We ran r²SCAN with HSE06 band edges on S vacancy in AgPbAsS3 (space group P21/c) (site 4e at 0.28 0.05 0.16, in the growth that favours it most) (remark: further charges may be stable) and found that its defect formation energy at mid-gap is 1.08 eV.

We ran DFT-r2SCAN on monoclinic Ac<sub>4</sub>AgO<sub>7</sub> (space group C2/m, monoclinic) and found that its fraction of daylight transmitted by a 10-nm-thick film is 87 %, its width of the hyperbolic region is 1.14 eV and its ⟨ε<sub>2</sub>^inter⟩ (800–2500 nm) is 0.01.

When NaBaRhH6 (space group F-43m) is calculated with DFT-r2SCAN, the bulk modulus B<sub>0</sub> is 35 GPa.

We ran r²SCAN+U+rVV10 on monoclinic FeF<sub>3</sub> (space group C2/m, monoclinic) and found that its hole mass 9° off [101] is 4.0 m_0 and its m*<sub>h</sub>,b is 18 m_0.

When monoclinic Sr<sub>2</sub>Ir<sub>2</sub>Sn (1 0 0) (space group C2/c, monoclinic) (9.9 Å film) is calculated with DFT-r2SCAN, the electron work function is 3.0 eV.

When a Li<sub>Sn</sub> center in wurtz-stannite Li<sub>2</sub>CdSnS<sub>4</sub> is calculated with r²SCAN with HSE06 band edges, the photoluminescence linewidth at room temperature for recombination of a conduction-band electron with the defect in charge state 0 is 0.40 eV.

When a Ge<sub>2</sub>Sb<sub>2</sub>Te<sub>5</sub>(0001) [P-3m1]/InAs(111)A [F-43m] stack is calculated with r²SCAN+rVV10, the work of separation W<sub>sep</sub> is 0.41 J/m², the minimum atom–atom distance between film and substrate is 3.14 Å and the interface dipole potential step ΔV is 0.00 eV.

When LaGa2 on GaN(0001) is calculated with DFT-r2SCAN, the interfacial energy is 1.14 J/m².

When monoclinic Ag<sub>3</sub>Ni(PO<sub>4</sub>)<sub>2</sub> (space group C2/m, monoclinic) is calculated with DFT-HSE06, the computed bandgap is 0.0 eV.

We ran DFT-PBEsol on monoclinic AgHgAlTe<sub>3</sub> (space group Cm, monoclinic) and found that its min. optical phonon freq. at Γ (imag. as negative) is 24.08 cm-1.

We ran DFT-r2SCAN on orthorhombic RbSr<sub>2</sub>BiO<sub>5</sub> (space group Immm, orthorhombic) and found that its convex hull distance ΔE<sub>hull</sub> is 0.0 meV per atom, its E<sub>coh</sub> per atom is 4.43 eV per atom, its density is 5.88 g/cm³ and its energy of formation including the spin-orbit interaction is -2.061 eV per atom.

We ran DFT-PBEsol on trigonal HfVSi<sub>2</sub>C<sub>4</sub> (space group P3m1, trigonal) and found that its min. optical phonon freq. at Γ (imag. as negative) is 64.01 cm-1.

We ran DFT-PBEsol on tetragonal NaBaNb<sub>2</sub>O<sub>6</sub> (space group P4/mmm, tetragonal) and found that its DOS within ~0.2 eV of E<sub>F</sub> is 0.175 states/eV per atom, its Hill-averaged shear modulus G<sub>H</sub> is 105.5 GPa, its Young's modulus (Voigt–Reuss–Hill average) is 266.9 GPa, its elastic constant C<sub>11</sub> is 325.8 GPa, its elastic constant C<sub>12</sub> is 156.2 GPa and its elastic constant C<sub>13</sub> is 88.39 GPa.

When tetragonal CrMoNi<sub>8</sub> (space group P4/m, tetragonal) is calculated with DFT-HSE06, the DOS within ~0.4 eV of E<sub>F</sub> is 0.617 states/eV per atom, the Hill-averaged shear modulus G<sub>H</sub> is 90.80 GPa, the Young's modulus (Voigt–Reuss–Hill average) is 242.1 GPa, the highest zone-center phonon frequency of the computed cell is 280.8 cm-1, the ΔH<sub>mix</sub> relative to CrNi<sub>4</sub> (I4/m) and MoNi<sub>4</sub> (I4/m) is 4.705 meV per atom and the Hill-averaged Poisson ratio is 0.333.

We ran r²SCAN+rVV10 on BaAs2 (space group Pc) and found that its convex hull distance ΔE<sub>hull</sub> is 0.0 meV per atom, its E<sub>coh</sub> per atom is 3.77 eV per atom and its density is 5.40 g/cm³.

We ran DFT-r2SCAN on rhombohedral Zr<sub>2</sub>Nb<sub>3</sub>W (space group R-3m, rhombohedral) and found that its computed band-gap energy (incl. SOC) is 0.00 eV.